First-principles data

Task: estimate the r2SCAN meta-GGA result for Ge1 O4 Sn1 (space group Cmmm).
Answer: cell volume (12 atoms) 128.0 Å³

Q: What does GGA-PBEsol give for Cr1 La1 Si1 (space group P4/nmm)?
A: The unit-cell volume (Z = 2) is 123.3 Å³ and the volume per atom is 20.55 Å³.

Task: estimate the PBE0 result for SrLa2Sc2O7 (space group I4/mmm).
Answer: conventional cell volume (24 atoms) 339.4 Å³

Q: What does HSEsol give for K2AgBi (space group Cmcm)?
A: The volume of the unit cell (Z = 4) is 560.0 Å³.

Task: estimate the r²SCANh result for Mo1 O32 Sn11 Ti4 (space group Fmmm).
Answer: unit-cell volume 2212 Å³ and number of atoms in the cell 192

Q: What does r2SCAN meta-GGA give for As3 Ti4 (space group I-43d)?
A: The unit cell volume is 449.7 Å³ and the number of atoms in the cell is 28.

Q: What does HSE06 hybrid DFT give for Ho2 S2 Se1 (space group Immm)?
A: The conventional cell volume (10 atoms) is 271.5 Å³ and the volume per atom is 27.15 Å³.

Task: estimate the r2SCAN meta-GGA result for Co1 Ta1 Ti1 W1 (space group F-43m).
Answer: unit cell volume 239.2 Å³ and number of formula units Z 4

Task: estimate the SG4 result for Be2ZnHg5S8 (space group C2).
Answer: volume of the conventional unit cell 674.9 Å³ and number of formula units Z 2

Q: What does r²SCAN0 give for F5 Ga1 Mg1 (space group P-1)?
A: The volume of the conventional unit cell (Z = 2) is 164.9 Å³ and the volume per atom is 11.78 Å³.

Task: estimate the r2SCAN meta-GGA result for As1 Pd1 Ru1 (space group P4/nmm).
Answer: unit cell volume 94.38 Å³ and number of atoms in the cell 6

Task: estimate the rev-vdW-DF2 result for S1 Se1 W1 (space group P3m1).
Answer: volume of the conventional unit cell (9 atoms) 173.4 Å³

Q: What does DFT-LDA give for TaNbC (space group P3m1)?
A: The unit cell volume is 40.41 Å³ and the number of formula units Z is 1.

Task: estimate the PBE+D3(BJ) result for Br2 Nb1 Se2 (space group C2/m).
Answer: unit cell volume 502.5 Å³ and number of formula units Z 4

Task: estimate the HSE06 hybrid DFT result for LuOs2Ge2 (space group I4/mmm).
Answer: cell volume (Z = 2) 174.3 Å³

Q: What does MS0 give for La1 O1 S2 Sc1 (space group P4/nmm)?
A: The cell volume (Z = 2) is 205.2 Å³ and the volume per atom is 20.52 Å³.

Q: What does HSE06+D3 give for Xe (space group Im-3m)?
A: The conventional cell volume is 145.6 Å³, the number of atoms in the cell is 2 and the volume per atom is 72.82 Å³.

Q: What does SevenNet-l3i5 (machine-learned potential) give for Br6 Cd1 In1 V1 (space group P312)?
A: The unit cell volume (Z = 1) is 295.7 Å³.

Task: estimate the r2SCAN meta-GGA result for Ni9 Sn1 (space group P4/mmm).
Answer: unit cell volume 227.0 Å³, number of formula units Z 2 and volume per atom 11.35 Å³

Task: estimate the r2SCAN meta-GGA result for rutile TiO2 (space group P42/mnm).
Answer: unit cell volume (6 atoms) 62.41 Å³ and volume per atom 10.40 Å³

Q: What does CAM-B3LYP give for Hf1 O3 Zn1 (space group R3c)?
A: The cell volume (hexagonal axes, 30 atoms) is 347.1 Å³.

Q: What does r²SCAN+U give for Cr1 Mn1 O6 Sr1 Th1 (space group P-1)?
A: The cell volume (20 atoms) is 239.6 Å³ and the volume per atom is 11.98 Å³.

Q: What does GGA-PBEsol give for Pb1 S1 (space group Cmcm)?
A: The unit-cell volume (Z = 4) is 201.1 Å³.

Q: What does r2SCAN meta-GGA give for Ag2CdZn3Ga2S8 (space group P1)?
A: The unit cell volume is 339.8 Å³ and the number of formula units Z is 1.

Task: estimate the PET-OMAD-S (machine-learned potential) result for In3 N1 P2 (space group Cmc21).
Answer: unit cell volume 517.1 Å³, number of formula units Z 4 and volume per atom 21.55 Å³

Q: What does SOGGA11 give for Co2 Fe7 (space group P-3m1)?
A: The unit cell volume (9 atoms) is 109.9 Å³.

Task: estimate the r2SCAN meta-GGA result for CoGaAl2O6 (space group R3).
Answer: volume of the unit cell (hexagonal axes, 30 atoms) 263.7 Å³

Q: What does r2SCAN meta-GGA give for N1 Ti4 (space group Pmna)?
A: The unit-cell volume is 145.6 Å³, the number of atoms in the cell is 10 and the volume per atom is 14.56 Å³.

Q: What does r2SCAN meta-GGA give for Fe2 Ir1 Si1 (space group F-43m)?
A: The cell volume is 194.9 Å³ and the number of atoms in the cell is 16.

Task: estimate the PET-OMat-S (machine-learned potential) result for InAl2P2Sb (space group I-4m2).
Answer: conventional cell volume (12 atoms) 306.7 Å³

Task: estimate the r2SCAN meta-GGA result for Al3 Pt4 Ti1 (space group I4/mmm).
Answer: cell volume V 236.8 Å³ and number of atoms in the cell 16

Task: estimate the r2SCAN meta-GGA result for Ca4 Pb1 Te5 (space group I4/mmm).
Answer: conventional cell volume 661.3 Å³ and number of formula units Z 2